Simulation summary

[r2SCAN] Tl2AlCr2S6 in C2/m: states at Fermi level with spin-orbit coupling = 0.24 per eV per atom
[r2SCAN+U] radium ytterbium molybdenum oxide Ra2YbMoO6 in R-3m: states at Fermi level with spin-orbit coupling = 0.33 per eV per atom
[r2SCAN] indium tantalum selenide InTaSe2 in P-6m2: states at Fermi level with spin-orbit coupling = 0.37 per eV per atom
[r2SCAN] calcium magnesium rhodium antimonide Ca2MgRh4Sb3 in P-4m2: states at Fermi level with spin-orbit coupling = 0.57 per eV per atom